Calculated properties

| Formula | Symmetry | Theory | Result |
|---|---|---|---|
| TlAgTe | Pnma | r²SCAN+rVV10 | elastic tensor component C11 51.6 GPa; elastic tensor component C12 35.7 GPa; elastic tensor component C13 39.7 GPa; elastic tensor component C22 64.0 GPa; elastic tensor component C23 41.2 GPa; elastic tensor component C33 50.2 GPa |
| skutterudite EuFe4Sb12 | - | DFT-r2SCAN | elastic tensor component C11 176 GPa; elastic tensor component C12 22.2 GPa; elastic tensor component C44 46.0 GPa |
| triclinic C7H7N5O2S | P-1 | r²SCAN+rVV10 | elastic tensor component C44 3.3 GPa; elastic tensor component C55 13.3 GPa; elastic tensor component C66 4.5 GPa; elastic tensor component C14 1.3 GPa; elastic tensor component C15 -5.8 GPa; elastic tensor component C16 -1.8 GPa |
| Co3Ga2Ge | Cmmm | DFT-r2SCAN | elastic tensor component C44 93.4 GPa; elastic tensor component C55 93.8 GPa; elastic tensor component C66 61.0 GPa |